Simulation summary

| Compound | Space group | Theory | Remark | Total magnetic moment per formula unit [μB] |
|---|---|---|---|---|
| CoPt$_2$Cu$_2$Al | Fmm2 | EV93 | another spin order may be lower | 1.49 |